| crystal | space group | functional | cell volume [Å³] | number of formula units Z |
|---|---|---|---|---|
| hexagonal V2NAs | P63/mmc | PET-OMat-S (machine-learned potential) | 94.77 | 2 |